Computed values

When CoZn15 (P-6m2) is calculated with r2SCAN, the volume of the unit cell (Z = 1) is 218.7 Å³ and the volume per atom is 13.67 Å³.
We ran PBE on TaIrSi2 (Pmn21) and found that its unit cell volume (Z = 2) is 116.2 Å³.
We ran r2SCAN on A15 SnV3 and found that its volume of the unit cell is 120.2 Å³, its number of atoms in the cell is 8 and its volume per atom is 15.02 Å³.
We ran r2SCAN on Ag3Zn4 (P63/m) and found that its unit cell volume is 215.0 Å³ and its number of formula units Z is 2.
We ran r2SCAN+rVV10 on PaTl2Br4Cl2 (C2/m) and found that its volume of the unit cell (Z = 2) is 588.6 Å³.
When fcc silver is calculated with optB88-vdW, the conventional cell volume (4 atoms) is 71.25 Å³ and the volume per atom is 17.81 Å³.
When CsGaO2 (Fd-3m) is calculated with PBEsol, the volume of the conventional unit cell is 592.0 Å³ and the number of atoms in the cell is 32.
We ran HSE06 on AgRh2V (Ama2) and found that its unit cell volume (Z = 4) is 231.6 Å³ and its volume per atom is 14.48 Å³.
When alpha-CF4 (C2/c) is calculated with r2SCAN+D3(BJ), the volume of the unit cell (Z = 4) is 252.8 Å³.
We ran r2SCAN on Ti2CaO4 (Cmcm) and found that its cell volume V is 299.0 Å³, its number of atoms in the cell is 28 and its volume per atom is 10.68 Å³.
We ran PET-OMat-S (machine-learned potential) on Ba2In6BiSb (Amm2) (remark: doubtful: it relaxed to a cell whose proportions differ from the given one's by over 8%) and found that its volume of the unit cell is 683.3 Å³ and its number of formula units Z is 2.
When TiZrGe2Te2 (P4mm) is calculated with LDA, the cell volume is 118.2 Å³, the number of formula units Z is 1 and the volume per atom is 19.70 Å³.